DFT results

formula & space group & theory & result \\
\hline
La2IrGe3 & P6/mmm & r2SCAN meta-GGA & unscreened Drude plasma frequency ħω_p 2.95 eV; smallest principal value of unscreened ħω_p 2.86 eV; lowest plasmon energy ħω_pl 13.93 eV; total solar absorptance of an opaque surface 50 %; luminous transmittance T_lum for a 10 nm thin film 28 %; hyperbolic bandwidth 0.00 eV \\
NaAuSnSe2 & P2/c & MACE-MPA-0 (machine-learned potential) & minimum optical phonon frequency ω_min at the Γ point (imaginary modes negative) 30.36 cm^-1 \\
TiSnS4 & P2/m & r2SCAN+rVV10 & absorptive part of the interband relative permittivity at 0.5 eV 0.06; absorptive part of the interband relative permittivity at 0.75 eV 0.18; absorptive part of the interband relative permittivity at 1 eV 0.79; absorptive part of the interband relative permittivity at 1.25 eV 7.2; absorptive part of the interband relative permittivity at 1.5 eV 9.9; absorptive part of the interband relative permittivity at 2 eV 8.9 \\
Ba6PtTi5O18 & P3m1 & r2SCAN meta-GGA & energy above the ground-state hull 0.0 meV per atom; cohesive energy 6.22 eV per atom; ρ_calc 6.41 g/cm3; formation energy with SOC -3.139 eV per atom \\